DFT results

| Compound | Symmetry | System | Theory | Result |
|---|---|---|---|---|
| W2C | P-31m | at 600 K | r²SCAN | cubic anharmonic force as a percentage of the harmonic force at classical thermal displacements 19; 4ph percentage of the scattering rate of heat-carrying modes 14; coherence contribution to lattice thermal conductivity in percent 2 |
| La2N5V2 | P1, triclinic | - | r²SCAN | occupation n_2p per N atom 4.0; nitrogen 2p band centre (filled states only, valence band top at zero) -3.52 eV |
| Au2Mg8Rh | C2/m, monoclinic | - | r²SCAN | interband imaginary permittivity ε″ at 0.5 eV 94; interband imaginary permittivity ε″ at 0.75 eV 58; interband imaginary permittivity ε″ at 1 eV 38; interband imaginary permittivity ε″ at 1.25 eV 22; interband imaginary permittivity ε″ at 1.5 eV 14; interband imaginary permittivity ε″ at 2 eV 15 |
| HIO4Zn | Cc, monoclinic | - | r2SCAN+rVV10 | occupation n_3d per Zn atom 9.9; zinc 3d band centre (filled states only, valence band top at zero) -4.01 eV; occupation n_1s per H atom 0.3; hydrogen 1s band centre (filled states only, valence band top at zero) -5.70 eV; occupation n_5p per I atom 2.2; iodine 5p band centre (filled states only, valence band top at zero) -5.06 eV |